crystal  system  method  remark  electron SBH [eV]  valence-band Schottky barrier [eV]
In substituting for Ge or Si at the NiSi₀.₅Ge₀.₅(010)/Si₀.₅Ge₀.₅(001) interface  at a coverage of 1.62 × 10¹⁴ atoms cm⁻²  HSE06  an idealized interface; the same calculation in r2SCAN failed its lab check  0.78  0.14